Computed values

TiNbCrN3 [Imm2] / DFT (PBE) (remark: another spin order may be lower) / magnetic moment: 1.95 μB/formula unit
Nd6IrO12 [R-3] / r2SCAN meta-GGA (remark: 4f moments left out) / magnetic moment: 0.00 μB per formula unit
triclinic LuPS4 [No. 2] / r²SCAN+rVV10 / total magnetic moment: 0.00 μB per formula unit
hexagonal MnRuAs [No. 189] / DFT (PBEsol) / magnetic moment: 3.92 μB per formula unit
CsMgBr3 [Pm-3m] / r2SCAN meta-GGA / magnetic moment per formula unit: 0.00 μB
cubic Ni6Ga2O7 [No. 225] / r2SCAN meta-GGA (remark: the magnetic order is undecided) / magnetic moment: 0.00 μB/formula unit
CaPd5Te [P4/mmm] / r2SCAN meta-GGA / total spin moment: 0.00 μB/formula unit
orthorhombic Co2Sc2O3Se2 [No. 71] / r²SCAN+U / total magnetization per formula unit: 0.00 Bohr magnetons
orthorhombic Zn2ZrO4 [No. 61] / r2SCAN meta-GGA / net magnetic moment: 0.00 μB/formula unit
monoclinic LaB3O6 [No. 15] / r2SCAN meta-GGA / net magnetic moment: 0.00 μB/formula unit
cubic Li2NaCrF6 [No. 225] / DFT (PBE) (remark: another spin order may be lower) / net moment: 3.0 μB/formula unit
monoclinic Cs2OsH7 [No. 15] / r2SCAN meta-GGA / total spin moment per formula unit: 0.00 μB
cubic YRhTe [No. 216] / r²SCAN+rVV10 / net moment per formula unit: 0.00 μB
tetragonal CdNiSnSe4 [No. 82] / r²SCAN+rVV10 (remark: not the ground state) / magnetic moment per formula unit: 2.00 μB
tetragonal SrTlBi2 [No. 123] / r2SCAN meta-GGA / total magnetic moment: 0.00 μB/formula unit
hexagonal RhNi3 [No. 194] / r²SCAN-L / magnetic moment: 3.1 μB/formula unit
monoclinic AgHgBr3 [No. 9] / r²SCAN+rVV10 / magnetic moment per formula unit: 0.00 μB
tetragonal KTl(CN)4 [No. 88] / r2SCAN meta-GGA / total magnetic moment per formula unit: 0.00 μB
orthorhombic BrF3 [No. 36] / r²SCAN+rVV10 / magnetic moment per formula unit: 0.00 μB
rhombohedral ScCr3S6 [No. 148] / r²SCAN+rVV10 / net moment: 0.00 μB/formula unit
hexagonal LiSrPO4 [No. 173] / r2SCAN meta-GGA / magnetic moment per formula unit: 0.00 μB
LiTlO2 [Pnma] / r2SCAN meta-GGA / net magnetic moment: 0.00 μB/formula unit
triclinic GdPd15PSe31 [No. 1] / r²SCAN+rVV10 (remark: the magnetic order is undecided) / magnetic moment: 7.00 μB/formula unit
MgSnSbAs [I212121] / r2SCAN meta-GGA / net moment per formula unit: 0.00 μB